## Hf4Ga3Si5 (Cm, monoclinic)
DFT (r2SCAN) results
DOS within ~0.4 eV of E_F: 0.307 states/eV per atom

## Ba5Ga5Si (P-6m2, hexagonal), neutral vacant Ga site (4-fold site), 33-atom cell
DFT (r2SCAN) results
DOS within ~0.4 eV of E_F: 0.355 states/eV per atom

## MoAl5 (P321)
r2SCAN+rVV10 results
DOS within ~0.4 eV of E_F: 0.216 states/eV per atom

## CoCuIn (Cmcm, orthorhombic), Zn on the In site, 1 in 8
hybrid DFT (HSE06) results
remark: doubtful: the run may have ended in a false, metastable or unconverged electronic or spin state
DOS within ~0.4 eV of E_F: 0.299 states/eV per atom
spin polarization near the Fermi level: -1.25 %
total magnetization of the cell: 1.146 μB
largest atomic spin magnetic moment: 2.199 μB

## AgCu2 (I4/mmm, tetragonal), neutral vacant Ag site, 27-atom cell
HISS results
DOS within ~0.4 eV of E_F: 0.221 states/eV per atom

## SnGe3 (I-42d, tetragonal), neutral vacant Ge site (next to 2 Ge and 2 Sn), 32-atom cell
DFT (LDA) results
DOS within ~0.4 eV of E_F: 0.207 states/eV per atom

## VNbO4 (Pbcn, orthorhombic)
DFT-PBEsol results
DOS within ~0.4 eV of E_F: 0.379 states/eV per atom
spin polarization near the Fermi level: 59.76 %
largest atomic spin magnetic moment: 1.345 μB

## HfZr2VN4 (Cm, monoclinic), -1.5% uniaxial strain along [100]
DFT (r2SCAN) results
DOS within ~0.4 eV of E_F: 0.266 states/eV per atom
largest atomic spin magnetic moment: 1.830 μB
strain energy per atom: 3.214 meV per atom
uniaxial stress (tension positive): -6.013 GPa

## SrIr2Si2 (I4/mmm, tetragonal), neutral interstitial N, 25-atom cell
DFT (r2SCAN) results
DOS within ~0.4 eV of E_F: 0.285 states/eV per atom

## ZrCoGe (Pnma, orthorhombic), -0.5% biaxial strain in the (001) plane
hybrid DFT (HSE06) results
DOS within ~0.4 eV of E_F: 0.457 states/eV per atom
strain energy per atom: 0.743 meV per atom
average in-plane stress (σ_xx + σ_yy)/2 (tensile > 0): -1.508 GPa

## Hf3Rh2CuGaAl2 (Cm, monoclinic), Sn on the Al site, 1 in 6
DFT-PBEsol results
remark: doubtful: the average over energy may be far from the value at the Fermi level itself, and can even change the other way
DOS within ~0.4 eV of E_F: 0.360 states/eV per atom

## La2Ru2Ir2AsP3 (C2, monoclinic)
hybrid DFT (HSE06) results
DOS within ~0.4 eV of E_F: 0.326 states/eV per atom
ΔE_mix vs. I-4m2 LaRuIrAs2 and I-4m2 LaRuIrP2: -1.824 meV per atom

## LaMn2GeSi (I4mm), Mo substituting for Mn, 1 in 10
r2SCAN+rVV10 results
DOS within ~0.4 eV of E_F: 0.565 states/eV per atom
spin polarization near the Fermi level: -27.09 %
total magnetization of the cell: 33.27 μB
largest atomic spin magnetic moment: 3.874 μB

## YCo2Si2 (I4/mmm), neutral Y vacancy, 25-atom cell
DFT (LDA) results
DOS within ~0.4 eV of E_F: 0.600 states/eV per atom

## AgCu2GaS4 (Pmn2_1, orthorhombic), -3% uniaxial strain along [001], other dimensions held
BLYP results
DOS within ~0.4 eV of E_F: 0.652 states/eV per atom

## Mg3ZnAl3 (P6_3/m, hexagonal), Hg on the Al site, 1 in 12
DFT-PBEsol results
remark: doubtful
DOS within ~0.4 eV of E_F: 0.359 states/eV per atom

## Ag3InGa2Se6 (C2/m, monoclinic), +4.5% uniaxial strain along [100], other dimensions held
DFT-PBEsol results
DOS within ~0.4 eV of E_F: 0.355 states/eV per atom
strain energy per atom: 13.02 meV per atom
uniaxial stress (tension positive): 4.263 GPa

## Ni4LiCu (P2/m, monoclinic)
DFT (r2SCAN) results
DOS within ~0.4 eV of E_F: 0.868 states/eV per atom
spin polarization near the Fermi level: -64.16 %
highest Γ-point phonon frequency of the simulation cell: 513.0 1/cm
largest atomic spin magnetic moment: 0.684 μB
ΔE_mix vs. P-3m1 Ni2Cu and P-3m1 Ni2Li: -25.51 meV per atom

## TaMo3Se8 (P-6m2, hexagonal)
GFN1-xTB (tight binding) results
remark: doubtful: it relaxed to a cell whose proportions differ from the given one's by over 8%
DOS within ~0.4 eV of E_F: 0.360 states/eV per atom

## CsRbHgF6 (P3m1, trigonal), neutral vacant F site (3-fold site), 27-atom cell
hybrid DFT (HSE06) results
remark: doubtful: the cells may differ in a second way, such as a distortion that only some of them made, so their differences needn't come from the stated change
DOS within ~0.4 eV of E_F: 0.304 states/eV per atom

## CoPtNi2Al4 (I4/mmm, tetragonal), neutral vacant Al site, 32-atom cell
DFT (LDA) results
DOS within ~0.4 eV of E_F: 0.537 states/eV per atom
spin polarization near the Fermi level: -4.10 %
total magnetization of the cell: 2.145 μB
largest atomic spin magnetic moment: 0.475 μB

## Ba2Mg6Ge3 (P31m, trigonal), Si on the Ge site, 1 in 9
hybrid DFT (HSE06) results
DOS within ~0.4 eV of E_F: 0.319 states/eV per atom

## TiTaIr2Co4 (P4mm), Ru substituting for Ir, 1 in 8
DFT (r2SCAN) results
DOS within ~0.4 eV of E_F: 0.888 states/eV per atom

## ZrNb2Pt (Ama2, orthorhombic)
DFT (r2SCAN) results
DOS within ~0.4 eV of E_F: 0.727 states/eV per atom

## In2Ge2Te7 (Fd-3m, cubic)
WC results
DOS within ~0.4 eV of E_F: 0.852 states/eV per atom

## Pd4AlGa3 (Im-3m, cubic)
hybrid DFT (HSE06) results
DOS within ~0.4 eV of E_F: 0.289 states/eV per atom
polycrystalline shear modulus in the Voigt-Reuss-Hill approximation: 42.00 GPa
isotropic Young's modulus in the Voigt–Reuss–Hill (VRH) scheme: 115.6 GPa
highest Γ-point phonon frequency of the simulation cell: 233.9 1/cm
Poisson's ratio (Hill): 0.376
speed of sound (longitudinal, polycrystalline): 4.721 km s⁻¹

## Ti3C2Si MAX phase, La on the Ti site (6-fold site), 5.56% La
HISS results
DOS within ~0.4 eV of E_F: 0.249 states/eV per atom

## Nb2Ni3Al (P6_3/mmc, hexagonal)
BEEF-vdW results
DOS within ~0.4 eV of E_F: 1.334 states/eV per atom

## V4Mo2MnFe (Pmm2, orthorhombic)
hybrid DFT (HSE06) results
DOS within ~0.4 eV of E_F: 0.370 states/eV per atom

## Sc6Zn5Si (Cmmm, orthorhombic)
HISS results
DOS within ~0.4 eV of E_F: 0.442 states/eV per atom

## Sc2HfRu3 (P-3m1, trigonal)
TM results
DOS within ~0.4 eV of E_F: 0.681 states/eV per atom

## RuPtNi3Al5 (P4mm)
r2SCAN+rVV10 results
DOS within ~0.4 eV of E_F: 0.402 states/eV per atom